Simulation summary

Formula	Space group	Theory	Result
Mn2MoO6	No. 136	r2SCAN+U	unit cell volume 186.1 Å³; number of atoms in the cell 18
AgCu2GaTe4	No. 38	PET-OMat-S (machine-learned potential)	unit-cell volume (16 atoms) 452.3 Å³
RbEuGdF6	P-6	PBE	volume of the conventional unit cell (9 atoms) 139.0 Å³
MoS2Se2W	No. 156	GFN1-xTB (tight binding)	cell volume V 108.7 Å³; number of atoms in the cell 6
In3Lu3SnTe7	No. 146	r2SCAN+rVV10	unit cell volume (hexagonal axes) 1341 Å³; number of atoms in the cell 42
Co14O43Sr21	No. 12	r2SCAN	unit-cell volume (Z = 2) 2090 Å³
SbScZn	No. 129	r2SCAN+rVV10	unit cell volume (Z = 2) 127.9 Å³
tetragonal YOCl	P4/nmm	r2SCAN+rVV10	unit cell volume 99.96 Å³; number of atoms in the cell 6; volume per atom 16.66 Å³
BGaP2	No. 160	PET-OMat-S+D3(BJ) (machine-learned potential)	unit-cell volume (hexagonal axes) 186.7 Å³; number of atoms in the cell 12; volume per atom 15.56 Å³
O5Sr2W	No. 15	HSE12	cell volume V 466.9 Å³; number of formula units Z 4; volume per atom 14.59 Å³
Hg4F9	R-3m	r2SCAN	unit-cell volume (hexagonal axes, Z = 3) 542.5 Å³; volume per atom 13.91 Å³
Cs4Pt2S2SeTe	No. 8	r2SCAN	unit cell volume 649.7 Å³; number of formula units Z 2
Ti2AlN	P63/mmc	r2SCAN	volume of the unit cell 104.6 Å³; number of atoms in the cell 8
Ag3AuLa2	No. 25	HSE06	unit cell volume (Z = 1) 150.3 Å³
Mn7O12V	No. 216	r2SCAN	cell volume (80 atoms) 867.2 Å³; volume per atom 10.84 Å³
W5Fe	P4/mmm	TM	cell volume (Z = 1) 90.84 Å³; volume per atom 15.14 Å³
GaNb2Ni3	No. 194	r2SCAN	volume of the unit cell 160.0 Å³; number of atoms in the cell 12
sodium hexafluoroantimonate	No. 148	PBE	unit cell volume (hexagonal axes, 24 atoms) 438.0 Å³
CaPAs	P21/m	HSEsol	unit cell volume (Z = 2) 126.7 Å³
Pb2ZnWO6	C2	r2SCANh	cell volume (20 atoms) 276.8 Å³
Se4Sn3Te2	No. 156	LDA	unit-cell volume (9 atoms) 236.4 Å³
GeOSb2Si	No. 9	PET-OMat-S (machine-learned potential)	unit cell volume (Z = 4) 511.8 Å³
Ba4TeI4	C2/m	r2SCAN+rVV10	cell volume (18 atoms) 809.8 Å³
CGaHfNb	No. 186	PBEsol	unit-cell volume (8 atoms) 119.4 Å³